DFT results

r2SCAN+rVV10 run on KHSO5·H2O (C2/c) finished: magnitude of the S quadrupole coupling constant = 10.2 MHz, highest zero-field quadrupole resonance frequency of the S nuclei = 5.12 MHz
r²SCAN run on Sc-Ni-Cu compound ScNiCu2 (I4/mmm) finished: magnitude of the Ni quadrupole coupling constant = 30.5 MHz, highest zero-field quadrupole resonance frequency of the Ni nuclei = 15.2 MHz, Vzz(Cu) = -0.75 ×10²¹ V/m², asymmetry parameter η of the Cu EFG tensor = 0.00, magnitude of the Cu quadrupole coupling constant = 4.00 MHz, highest zero-field quadrupole resonance frequency of the Cu nuclei = 2.00 MHz
r2SCAN+rVV10 run on NaSrYBr6 (sodium strontium yttrium bromide) (P-31c) finished: magnitude of the Sr quadrupole coupling constant = 14.4 MHz, highest zero-field quadrupole resonance frequency of the Sr nuclei = 2.39 MHz, Vzz(Y) = 0.33 ×10²¹ V/m², asymmetry parameter η of the Y EFG tensor = 0.00, Vzz(Br) = -10.0 ×10²¹ V/m², asymmetry parameter η of the Br EFG tensor = 0.76
r2SCAN+U run on Na3CoGa3O8 (sodium cobalt gallium oxide) (R-3m) finished: magnitude of the Co quadrupole coupling constant = 144 MHz, highest zero-field quadrupole resonance frequency of the Co nuclei = 30.9 MHz, Vzz(Ga) = 3.55 ×10²¹ V/m², asymmetry parameter η of the Ga EFG tensor = 0.08, magnitude of the Ga quadrupole coupling constant = 14.7 MHz, highest zero-field quadrupole resonance frequency of the Ga nuclei = 7.35 MHz
r2SCAN+rVV10 run on CsEuMgSe3 (cesium europium magnesium selenide) (Cmcm) finished: magnitude of the Mg quadrupole coupling constant = 5.03 MHz, highest zero-field quadrupole resonance frequency of the Mg nuclei = 1.43 MHz
r²SCAN run on SrZnGe2O6 (C2/c) finished: magnitude of the Zn quadrupole coupling constant = 25.3 MHz, highest zero-field quadrupole resonance frequency of the Zn nuclei = 7.54 MHz, Vzz(Ge) = -6.82 ×10²¹ V/m², asymmetry parameter η of the Ge EFG tensor = 0.27, magnitude of the Ge quadrupole coupling constant = 32.3 MHz, highest zero-field quadrupole resonance frequency of the Ge nuclei = 5.35 MHz
r²SCAN run on Mn-Ir-Ga compound MnIrGa (Pnma) finished: magnitude of the Ga quadrupole coupling constant = 19.9 MHz, highest zero-field quadrupole resonance frequency of the Ga nuclei = 9.97 MHz
r²SCAN run on LaTc4Ge2 (lanthanum technetium germanide) (Cmmm) finished: magnitude of the Ge quadrupole coupling constant = 34.8 MHz, highest zero-field quadrupole resonance frequency of the Ge nuclei = 5.79 MHz
r²SCAN run on Sc-Zr-Ir compound ScZr2Ir (Immm) finished: magnitude of the Zr quadrupole coupling constant = 42.6 MHz, highest zero-field quadrupole resonance frequency of the Zr nuclei = 12.5 MHz
r²SCAN run on RbCr2RhO8 (rubidium chromium rhodium oxide) (C2/m) finished: magnitude of the Cr quadrupole coupling constant = 6.05 MHz, highest zero-field quadrupole resonance frequency of the Cr nuclei = 3.12 MHz, Vzz(Rh) = -3.66 ×10²¹ V/m², asymmetry parameter η of the Rh EFG tensor = 0.19
r2SCAN+rVV10 run on Tl2CeI4Br2 (C2/m) finished: magnitude of the I quadrupole coupling constant = 128 MHz, highest zero-field quadrupole resonance frequency of the I nuclei = 38.0 MHz, Vzz(Br) = 3.93 ×10²¹ V/m², asymmetry parameter η of the Br EFG tensor = 0.37, magnitude of the Br quadrupole coupling constant = 29.3 MHz, highest zero-field quadrupole resonance frequency of the Br nuclei = 15.0 MHz
r2SCAN+rVV10 run on C7H6INO4S (P21/c) finished: magnitude of the S quadrupole coupling constant = 7.88 MHz, highest zero-field quadrupole resonance frequency of the S nuclei = 4.03 MHz, Vzz(I) = 189 ×10²¹ V/m², asymmetry parameter η of the I EFG tensor = 0.02, magnitude of the I quadrupole coupling constant = 3146 MHz, highest zero-field quadrupole resonance frequency of the I nuclei = 944 MHz
r²SCAN run on V2CuSb3 (vanadium copper antimonide) (P-4m2) finished: magnitude of the Cu quadrupole coupling constant = 1.29 MHz, highest zero-field quadrupole resonance frequency of the Cu nuclei = 0.644 MHz
r²SCAN run on CaScH5 (calcium scandium hydride) (C2/c) finished: magnitude of the Sc quadrupole coupling constant = 17.1 MHz, highest zero-field quadrupole resonance frequency of the Sc nuclei = 3.65 MHz
r²SCAN run on La-Pd-Bi compound LaPd8Bi2 (Immm) finished: magnitude of the Bi quadrupole coupling constant = 213 MHz, highest zero-field quadrupole resonance frequency of the Bi nuclei = 35.1 MHz
r2SCAN+U run on ZnCoFe4O8 (R3m) finished: magnitude of the Co quadrupole coupling constant = 2.03 MHz, highest zero-field quadrupole resonance frequency of the Co nuclei = 0.435 MHz